{"compound": "NbW₂Al", "space_group": "I4/mmm, No. 139", "method": "DFT-r2SCAN", "conventional cell volume (Z = 2) [Å³]": 128.1}
{"compound": "TiIr2O5", "space_group": "Cc", "method": "HSEsol", "cell volume (32 atoms) [Å³]": 337.9}
{"compound": "YRhGa", "space_group": "Pnma, No. 62", "method": "DFT-PBEsol", "cell volume V (Z = 4) [Å³]": 220.5, "volume per atom [Å³]": 18.38}
{"compound": "Au₇Si", "space_group": "Fm-3m, No. 225", "method": "DFT-r2SCAN", "unit cell volume [Å³]": 553.5, "number of atoms in the cell": 32}